DFT results

Crystal; Space group; Method; Conventional cell volume (Z = 2) [Å³]
monoclinic GeIn₂PbTe₂; #8; r2SCAN+rVV10; 413.1
triclinic C₂H₈Br₃CuNO; #2; r2SCAN+rVV10; 403.2